First-principles data

CaY2Si6 (space group No. 191) by r²SCAN => states at the Fermi level per eV per atom of its element (Ca 3d) 0.27, states at the Fermi level per eV per atom of its element (Y 4d) 0.53, states at the Fermi level per eV per atom of its element (Si 3p) 0.32
VCr2Mn (space group No. 139), point defect Ni_Mn, substitution level 1/8 by PBEsol (remark: doubtful) => net spin moment of the cell 0.840 μB
C8H7KO2S (space group No. 14) by r2SCAN+rVV10 => shear modulus 7.2 GPa, Young's modulus 18.5 GPa, Poisson ratio 0.29, density 1.63 g/cm³, hydrostatic bulk modulus 14.6 GPa, universal anisotropy index 1.5
L10 PtZn (space group P4/mmm) by r²SCAN => mean Bader basin volume (Pt) 18.2 Å³, mean Bader basin volume (Zn) 10.1 Å³
NaInSb4 (space group No. 62), temperature: 600, bands: hse06, carriers: electrons, doping: 19 by strained cells' levels (r2SCAN, without spin-orbit coupling) => electrons' deformation potential 3.4 eV
EuZrS3 (space group No. 62) by r²SCAN (remark: may be too low, without LO-TO splitting) => highest phonon frequency 398 cm-1
KNa2P (space group Pmmn), +1.5% biaxial strain in the (001) plane by HSE06 => lowest optical phonon at the zone centre (negative if imaginary) 52.02 cm⁻¹
hexagonal InGaO3 (space group No. 194), point defect v_Ga by r2SCAN with HSE06 band edges => unpaired electrons (charge +3) 2, unpaired electrons (charge +1) 0.00, unpaired electrons (charge 0) 1, unpaired electrons (charge -2) 1, unpaired electrons (charge -3) 0.00
Sc2Mg3Al2 (space group No. 65) by r²SCAN => width of hyperbolic range 0.00 eV, mean interband ε2 from 800 to 2500 nm 56
Ir2NbAl (space group No. 123) by r²SCAN => elastic constant (C11) 478 GPa, elastic constant (C12) 134 GPa, elastic constant (C13) 187 GPa, elastic constant (C33) 422 GPa, elastic constant (C44) 160 GPa, elastic constant (C66) 112 GPa
GeTeSe (space group P1) by HSE06 => calculated least direct gap 0.75 eV, calculated band gap with spin-orbit coupling 0.61 eV, calculated least direct gap with spin-orbit coupling 0.64 eV
TbNiB4 (space group No. 139) by r²SCAN => electrons per atom (filled shells, Tb 5d) 2.0, band centre from the Fermi level (filled shells, Tb 5d) -4.06 eV, electrons per atom (filled shells, Ni 3d) 8.7, band centre from the Fermi level (filled shells, Ni 3d) -2.76 eV, electrons per atom (filled shells, B 2p) 2.5, band centre from the Fermi level (filled shells, B 2p) -4.92 eV
ZrTaRu (space group No. 63) by r²SCAN => field gradient Vzz (Zr) 1.96 ×10²¹ V/m², field gradient's asymmetry (Zr) 0.53, quadrupole coupling size (Zr) 8.36 MHz, highest NQR line (Zr) 2.39 MHz, field gradient Vzz (Ta) -9.68 ×10²¹ V/m², field gradient's asymmetry (Ta) 0.61
Ca2Cu3O4Br2 (space group I4/mmm) by r2SCAN shifted to the HSE06 gap => refractive index at 589 nm (across c) 2.26, refractive index at 589 nm (along c) 1.82
MnSn2SbO8 (space group No. 65) by r2SCAN+U => distance to the next valence band of its spin 1.06 eV
Pm-3m Cu3Au(100) on P4/nmm LaSF(001) by r2SCAN+rVV10 => shortest distance across 2.36 Å, interface dipole 0.0296 eV
KTlO (space group C2/m) by r2SCAN+rVV10 (remark: without LO-TO splitting) => highest zone-center phonon frequency 376 cm⁻¹
Fe3CoNi2 (space group No. 123) by HISS (remark: doubtful: the cell isn't fully relaxed) => volume 13 Å³ per atom
BaSrSnSe4 (space group No. 40) by r2SCAN + spin-orbit coupling => r2SCAN gap with the coupling 2.31 eV
Y5SnSe5 (space group No. 12), 119Sn Mössbauer spectroscopy by r2SCAN+rVV10 => isomer shift against CaSnO3 or SnO2 (Sn) 1.91 mm/s, quadrupole splitting (Sn) -0.18 mm/s, field gradient Vzz (Sn) 1.99 ×10²¹ V/m², field gradient's asymmetry (Sn) 0.71
InAl3Sb4 (space group P3m1) by HISS => calculated band gap 1.5 eV
BaMnO2At (space group No. 63) by r2SCAN+U+rVV10 => calculated least direct gap 2.32 eV, calculated band gap with spin-orbit coupling 1.53 eV
Fe7Al12 (space group No. 2), neutral point defect v_Fe, Wyckoff position 2i (0.25, 0.52, 0.59), Fe-rich limit by r²SCAN => unrelaxed formation energy 1.49 eV, change of net moment 3.2 μB
K2NaTa3O9 (space group No. 164), -1.6% (0001) biaxial strain by HSE06 => calculated band gap 3.6 eV